Computed values

At the r²SCAN level, BaSe [P63mc] (remark: doubtful: the cell is unstable against strain in DFT) shows an elastic constant C11 of 29.08 GPa, an elastic constant C12 of 50.88 GPa, an elastic constant C13 of 5.30 GPa, an elastic constant C33 of 41.60 GPa and an elastic constant C44 of 8.61 GPa.

At the PET-OMAD-S (machine-learned potential) level, AuSn2In [P4/mmm, no. 123] shows an elastic constant C11 of 58.12 GPa, an elastic constant C12 of 64.31 GPa, an elastic constant C13 of 55.88 GPa, an elastic constant C33 of 60.23 GPa and an elastic constant C44 of 9.80 GPa.

According to PBEsol, HfP2 [P6/mmm, no. 191] (remark: doubtful: the cell is unstable against strain in DFT) has an elastic constant C11 of 128.7 GPa, an elastic constant C12 of 174.3 GPa, an elastic constant C13 of 99.35 GPa, an elastic constant C33 of 186.9 GPa and an elastic constant C44 of 11.46 GPa.

At the HSE06 level, WGaAl2 [I4/mmm, no. 139] (remark: doubtful: the cell is unstable against strain in DFT) shows an elastic constant C11 of 160.9 GPa, an elastic constant C12 of 219.7 GPa, an elastic constant C13 of 96.68 GPa, an elastic constant C33 of 294.6 GPa and an elastic constant C44 of 87.10 GPa.

At the MACE-MPA-0 (machine-learned potential) level, CsNbO3 [R3m, no. 160] (remark: doubtful: the cell is unstable against strain in DFT) shows an elastic constant C11 of 125.3 GPa, an elastic constant C12 of 41.35 GPa, an elastic constant C13 of 10.82 GPa, an elastic constant C33 of 146.4 GPa and an elastic constant C44 of 6.68 GPa.

According to MACE-MPA-0 (machine-learned potential), CuNbO3 [R-3, no. 148] (remark: doubtful: the cell is unstable against strain in DFT) has an elastic constant C11 of 219.2 GPa, an elastic constant C12 of 127.2 GPa, an elastic constant C13 of 66.22 GPa, an elastic constant C33 of 114.9 GPa and an elastic constant C44 of -5.02 GPa.

At the PBEsol level, KLi2Au3P2 [R-3m, no. 166] (remark: doubtful: the cell is unstable against strain in DFT) shows an elastic constant C11 of 25.51 GPa, an elastic constant C12 of 67.59 GPa, an elastic constant C13 of 25.60 GPa, an elastic constant C33 of 77.78 GPa and an elastic constant C44 of 6.57 GPa.

At the PET-OMat-S (machine-learned potential) level, BePbCd2S4 [I-42m, no. 121] (remark: doubtful: the cell is unstable against strain in DFT) shows an elastic constant C11 of 83.44 GPa, an elastic constant C12 of 50.16 GPa, an elastic constant C13 of 46.66 GPa, an elastic constant C33 of 46.86 GPa and an elastic constant C44 of 21.41 GPa.

At the PET-OMat-S (machine-learned potential) level, SrZnO2 [R-3m] (remark: doubtful: the cell is unstable against strain in DFT) shows an elastic constant C11 of 131.8 GPa, an elastic constant C12 of 129.9 GPa, an elastic constant C13 of 63.75 GPa, an elastic constant C33 of 196.7 GPa and an elastic constant C44 of 29.34 GPa.

According to EAM (force field), WFe2Ni [P4/mmm, no. 123] (remark: doubtful: it relaxed to a cell whose proportions differ from the given one's by over 8%) has an elastic constant C11 of 145.1 GPa, an elastic constant C12 of 302.1 GPa, an elastic constant C13 of 157.1 GPa, an elastic constant C33 of 221.3 GPa and an elastic constant C44 of 87.32 GPa.